First-principles data

When Zr2Co2Al in P4/mbm is calculated with DFT (r2SCAN), the modulus of the cobalt nuclear quadrupole coupling e²Qq/h is 35.7 MHz, the max. NQR freq. (Co) is 6.82 MHz, the electric field gradient V_zz at Al is 1.93 ×10²¹ V/m², the asymmetry parameter of the electric field gradient at Al is 0.00, the modulus of the aluminum nuclear quadrupole coupling e²Qq/h is 6.83 MHz and the max. NQR freq. (Al) is 2.05 MHz. We ran hybrid DFT (HSE06) on O_i in a-Ga40O60 (mean over sites) (remark: this method missed its lab check; a learned potential made the glass) and found that its ε_vert(+1→0) − E_VBM is 3.52 eV, its E_c − E_vert(+1→0) is 0.23 eV, its ε_vert(-2→-1) − E_VBM is 0.44 eV and its E_c − E_vert(-2→-1) is 3.31 eV. We ran DFT (r2SCAN) on the V2H(1 1 1) surface in C2/m and found that its workfunction is 4.50 eV. We ran DFT (r2SCAN) on neutral V_Ca in Ca2SnBi4 in I4/mmm (28-atom cell) and found that its density of states within about 0.4 eV of the Fermi energy is 0.470 states/eV per atom. We ran DFT (r2SCAN) on VMn2Al3 in P4mm and found that its d(log moment)/d(log volume) is 1.31 and its incompressibility K is 95.3 GPa. When amorphous Ge9Se67S24 is calculated with r2SCAN+rVV10 (remark: a learned potential made the glass; this method failed its lab check; its conductivities tend to be low), the 100 K thermal conductivity by the Allen-Feldman (AF) method is 0.115 W/(m K), the 150 K thermal conductivity by the Allen-Feldman (AF) method is 0.119 W/(m K), the 200 K thermal conductivity by the Allen-Feldman (AF) method is 0.122 W/(m K), the 250 K thermal conductivity by the Allen-Feldman (AF) method is 0.123 W/(m K), the 400 K thermal conductivity by the Allen-Feldman (AF) method is 0.124 W/(m K) and the 500 K thermal conductivity by the Allen-Feldman (AF) method is 0.124 W/(m K). When electron carriers in KSnSb in P6_3mc is calculated with HSE06 + spin-orbit coupling, the largest ratio of power factor to scattering time at 300 K is 16 ×10¹⁰ W/(m K² s), the largest ratio of power factor to scattering time at 600 K is 45 ×10¹⁰ W/(m K² s) and the largest ratio of power factor to scattering time at 900 K is 80 ×10¹⁰ W/(m K² s). When interstitial H in SrTiO3 in P4mm is calculated with DD-RSH-CAM (remark: By its imaginary polar vibration the perfect crystal would distort at 0 K, and these numbers are for the undistorted form), the (1+/0) CTL above the VBM is 4.32 eV and the (1+/0) CTL below the CBM is 0.00 eV. When Ta2NbBe9 in R-3m is calculated with DFT (r2SCAN), the hyperbolic spectral bandwidth Δ(ħω) is 0.00 eV and the ⟨ε_2^inter⟩ (800–2500 nm) is 40. We ran DFT (r2SCAN) on MoCrNi2 in I4/mmm and found that its density of states at the Fermi level is 0.89 per eV per atom. We ran DFT (r2SCAN) on HfNiIrGa in I-4m2 and found that its ρλ along the worst axis is 45.9 ×10⁻¹⁶ Ω m². We ran DFT (r2SCAN) on LaCoN3 in Cmmm and found that its electric field gradient V_zz at La is 11.0 ×10²¹ V/m², its asymmetry parameter of the electric field gradient at La is 0.59, its modulus of the lanthanum nuclear quadrupole coupling e²Qq/h is 54.6 MHz, its max. NQR freq. (La) is 11.3 MHz, its electric field gradient V_zz at Co is -3.57 ×10²¹ V/m² and its asymmetry parameter of the electric field gradient at Co is 0.44. When Fe5Si3O12 in Cc is calculated with hybrid DFT (HSE06), the high-frequency dielectric constant ε_∞ is 3.88, the refractive index (RI) is 1.97, the refractive index anisotropy (Δn) is 0.005, the electronic zero-frequency reflectivity R(0) is 0.107 and the α_el is 23.7 Å³ per formula unit. When Au2IrWSe6 in P63/mcm is calculated with r2SCAN+rVV10, the density is 8.99 g/cm^3, the energy above the lowest-energy combination of other phases is 339 meV per atom, the crystal binding energy relative to isolated atoms is 4.00 eV atom⁻¹ and the D(E_F) is 0.46 per eV per atom. When Hf6FeGe2 in P-62m is calculated with DFT (r2SCAN), the 5d orbital population per Hf atom (occupied states) is 3.1, the occupied Hf 5d band center relative to the Fermi level is -1.87 eV, the 3d orbital population per Fe atom (occupied states) is 6.8, the occupied Fe 3d band center relative to the Fermi level is -2.44 eV, the 4s orbital population per Ge atom (occupied states) is 1.3 and the occupied Ge 4s band center relative to the Fermi level is -9.05 eV. When p-type transport in RbAg3S2 in C2/m is calculated with r2SCAN + spin-orbit coupling (remark: The undoped crystal's own electrons and holes change the coefficient by 10 μV/K or more up to 10¹⁸ per cm³ at 600 K and up to 10¹⁹ at 900 K, and the second set's often at heavier doping and lower temperature too. Those values, of which some even have their sign reversed, hang on the gap, and on giving electrons and holes the same relaxation time. r2SCAN usually makes a gap too narrow. HSE06 gives these bands a gap of 1.15 eV), the Seebeck coefficient (1e+18 cm⁻³ doping, 600 K) is 536 uV/K, the Seebeck coefficient (1e+19 cm⁻³ doping, 600 K) is 465 uV/K, the Seebeck coefficient (1e+20 cm⁻³ doping, 600 K) is 271 uV/K and the Seebeck coefficient (1e+21 cm⁻³ doping, 600 K) is 97 uV/K. When LiPbMoF6 in P-31c is calculated with r2SCAN+U, the Mo-projected spin moment magnitude from a calculation with spin-orbit coupling is 1.75 μ_B and the total spin magnetic moment with spin-orbit coupling is 3.00 μB per formula unit. When La_Ba in Ba2SrO3 in Immm is calculated with DD-RSH-CAM (remark: further charges may be stable), the (1+/0) CTL above the VBM is 4.89 eV and the (1+/0) CTL below the CBM is 0.00 eV. When GdAgZnP2 in P3m1 is calculated with r2SCAN shifted to the HSE06 gap, the n_∞ is 3.79, the high-frequency dielectric constant ε_∞ is 14.4, the RI at 589 nm is 4.99, the optical birefringence (λ → ∞) is 0.024, the double refraction for 589 nm light is 0.228 and the photon energy hν at the 1 per micron onset of direct absorption is 1.35 eV. We ran r2SCAN+rVV10 with HSE06 band edges on V_Sn in BaSrSn2Se4 in P2/m (site 1f at 0 0.5 0.5) (remark: further charges may be stable; By its imaginary polar vibration the perfect crystal would distort at 0 K, and these numbers are for the undistorted form) and found that its number of unpaired electrons (q = -1) is 1 and its number of unpaired electrons (q = -2) is 0.00. We ran DFT (r2SCAN) on Y2RuSi in Amm2 and found that its rigidity modulus is 33.3 GPa, its Young's modulus is 88.9 GPa, its Poisson's coefficient ν is 0.33, its density is 5.81 g/cm^3, its incompressibility K is 88.3 GPa and its universal anisotropy index A^U is 0.86. When Ti4Nb3Al in P4/mmm is calculated with DFT (r2SCAN), the real dielectric function ε_1(633 nm) is -9.2 and the imaginary part of the dielectric function at 633 nm is 22. When NaGe3P3 in Pmc21 (at 600 K) is calculated with DFT (r2SCAN), the median group speed of heat-carrying modes in the direction of poorest heat conduction is 1.2 km/s and the median heat-carrier lifetime in the least thermally conductive direction is 7.0 ps. When CrSiF6·4H2O in P2_1/c is calculated with r2SCAN+U+rVV10, the Curie–Weiss θ is 0.35 K.